Simulation summary

Calculations on Z-phase NbCrN with PBEsol+DMFT yield a largest lasting magnetic moment of any d shell in the paramagnetic regime of 0.113 μ_B, a largest instantaneous d-electron local moment of 1.917 μ_B and a quasiparticle mass enhancement of 1.223. With DFT-r2SCAN, we obtain for Mg3Ag2Al4 (C2/m) a real part of the relative permittivity at 633 nm of -20 and an ε″(633 nm) of 23. Calculations on Cd2SCl2 (No. 164) with HSE06+D3(BJ) yield a computed direct gap Eg,dir of 3.171 eV. With AMSET without the carriers' screening of phonons (r2SCAN's bands fitted to HSE06's, with spin-orbit coupling), we obtain for double perovskite Ba2InSbO6 a Fröhlich scattering fraction for holes in the impurity-free crystal at 600 K of 98 %, a best-to-worst-axis S²σ ratio at 600 K from AMSET, at the hole concentration that maximises the best-axis S²σ of 1.0, a doping-optimised p-type AMSET power factor along the most favourable axis at 600 K of 4.6 μW/(cm K²), an electrical conductivity σ computed with AMSET for 10¹⁹ cm⁻³ hole doping at 600 K of 2 S/cm and a μp from AMSET at 600 K and 10¹⁹ holes/cm³ of 1 cm²/Vs. Calculations on Ni3Ag (No. 221) with PET-OMat-S (machine-learned potential) yield a wavenumber of the lowest-lying optical phonon at the Brillouin zone centre (negative if imaginary) of 135.2 cm-1. With r2SCAN+rVV10, we obtain for MnPtO4 (No. 2) a hole conductivity effective mass (directional harmonic mean) of 1.247 m0, a highest Γ-point phonon frequency of the simulation cell of 620.8 cm-1 and a highest spin moment of any atom of 2.711 μ_B. With DFT-r2SCAN, we obtain for Sc3Zn4Ga4 (Immm) a real part of the relative permittivity at 633 nm of 1.2 and an ε″(633 nm) of 20. With DFT-r2SCAN, we obtain for Mg2TiPd9 (P4/mmm) a real part of the relative permittivity at 633 nm of -10 and an ε″(633 nm) of 33. Calculations on RbBrF2 (P63/mmc) (+1% biaxial strain in the (0001) plane) with DFT-HSE06 (remark: without LO-TO splitting) yield an ω_max(Γ) of 512 cm-1. Calculations on rhombohedral BaTiO3 with r2SCAN shifted to the HSE06 gap yield a threshold energy for direct absorption of 1 per micrometer of 4.33 eV, a computed blueshift of the absorption onset from the bandgap of 0.37 eV, a threshold energy for direct absorption of 10 per micrometer of 4.52 eV, a direct absorption coefficient at 589 nm of 0.00 per μm and a limiting efficiency of a 0.5-micrometre-thick solar cell based on the direct absorption spectrum of 0.0 %. Calculations on Zn vacancy in La2ZnTiO6 (P21/c) with r2SCAN with HSE06 band edges (remark: further charges may be stable) yield a ZPL position for electron capture by a center of charge +2 of 3.72 eV. Calculations on MgTiN2 (No. 43) with DFT-r2SCAN yield a mass density of 4.25 g/cm3, a signed distance to the hull of all other phases (positive above) of 35 meV per atom and an atomisation energy per atom of 5.52 eV atom⁻¹. With r2SCANh, we obtain for FePO4 (No. 82) a formation energy per atom of -2.18 eV atom⁻¹. In the lab, FePO4 (phase not stated) shows a formation enthalpy of -299.6 kcal/mol (298 K). With DFT-r2SCAN, we obtain for SrPdCu (No. 74) a formation energy per atom of -0.36 eV atom⁻¹. Calculations on K2MgTe2 (No. 72) with Boltzmann equation in r2SCAN yield a wave-like tunneling fraction of the lattice thermal conductivity at 300 K from the Boltzmann transport equation with r2SCAN of 10.82 %, a ratio of maximum to minimum directional lattice thermal conductivity at 300 K from the Boltzmann transport equation with the r2SCAN functional of 2.14, a lattice contribution to the thermal conductivity along the least conducting axis at 300 K, calculated by solving the BTE with the r²SCAN functional of 0.54 W/(m·K), a r2SCAN BTE mode-averaged phonon linewidth normalized by frequency at 300 K of 3.61 % and an average lattice thermal conductivity at 300 K (r2SCAN) of 0.811 W/(m·K). With optB86b-vdW, we obtain for BaBi4O6Br2 (No. 139) a computed VBM–CBM gap of 0.00 eV. Calculations on ordered Mg0.4Cd0.2Hg0.2Zn0.2Se (No. 8) with optB88-vdW yield a computed VBM–CBM gap of 0.92 eV. With dielectric-dependent PBE0, we obtain for Mg0.5Si0.5O0.91N0.39 deposited on 4H-SiC (remark: a learned potential made the glass) a computed gate dielectric bandgap of 5.694 eV. With r2SCAN+rVV10, we obtain for Ag2HgSiSe3S (Cm) a band gap pressure coefficient of 105 meV/GPa, a computed change in band gap per unit volumetric strain of -4.76 eV, a computed rate of change of the minimum vertical gap with the natural logarithm of volume of -3.81 eV and a K of 45.2 GPa. With DFT-r2SCAN, we obtain for BaNi2S4 (No. 11) a zz component of the Ba electric-field-gradient tensor in its principal axis system of -3.48 ×10²¹ V/m², an EFG asymmetry parameter η at the Ba site of 0.95, a size of the Ba NMR quadrupolar coupling CQ of 19.9 MHz and a highest Ba NQR frequency of 11.3 MHz. Calculations on Li4Cr2Si3O10 (No. 15) with r2SCAN+U yield an energy above the hull (EAH) of 67 meV per atom and a mass density of 3.02 g/cm3. With r2SCAN+rVV10, we obtain for the Cu(111)/InTaO4(010) interface an interfacial spacing d of 1.87 Å. With DFT-r2SCAN, we obtain for In2HfBr2I4 (No. 12) a hole conductivity effective mass (directional harmonic mean) of 0.748 m0. Calculations on Fe3Ge2 (R-3m) (spins parallel) with TASK yield a magnetic moment of 1.39 μB/atom. Experiment gives Fe1.5Ge (alloy, Ni2In type, P63/mmc) a saturation moment per atom of 0.84 μB. With DFT-r2SCAN, we obtain for Li6Ge2O7 (P21/c) an elastic constant C46 of 0.2 GPa. Calculations on YbRhIn (Pnma) with DFT-r2SCAN yield an average net Bader charge per Yb atom of 1.36 e, an average net Bader charge per Rh atom of -1.41 e and an average net Bader charge per In atom of 0.05 e. Calculations on BaPb2Ta2O8 (No. 160) with DFT-HSE06 yield a computed direct gap Eg,dir of 5.108 eV. With r2SCAN+rVV10, we obtain for CsNaTiS3 (No. 15) a formation energy per atom of -1.58 eV atom⁻¹. With DFT-HSE06, we obtain for Na3MnSiO4(CO3) (No. 11) a computed VBM–CBM gap of 3.36 eV. With DFT-HSE06, we obtain for Ca3Al2O6 (No. 139) a C13 of 64.91 GPa, a C33 of 274.0 GPa, a C44 of 79.13 GPa and a ν_VRH of 0.277. With r2SCAN + spin-orbit coupling, we obtain for holes in BaBiSe2F (No. 129) (remark: The undoped crystal's own electrons and holes change the coefficient by 10 μV/K or more up to 10¹⁹ per cm³ at 600 K and up to 10²⁰ at 900 K, and the second set's often at heavier doping and lower temperature too. Those values, of which some even have their sign reversed, hang on the gap, and on giving electrons and holes the same relaxation time. r2SCAN usually makes a gap too narrow. HSE06 gives these bands a gap of 0.54 eV) a S at carrier concentration 1e+18 cm⁻³ and T = 600 K of -261 μV/K, a S at carrier concentration 1e+19 cm⁻³ and T = 600 K of 171 μV/K, a S at carrier concentration 1e+20 cm⁻³ and T = 600 K of 266 μV/K and a S at carrier concentration 1e+21 cm⁻³ and T = 600 K of 120 μV/K. Calculations on Co7Ga3 (C2/m) with DFT-r2SCAN yield a max. atomic moment of 2.19 μ_B, a Js of 1.09 T, an abs(P(EF)) of 32 % and a min(E_non-FM) − EFM of 35 meV per magnetic atom.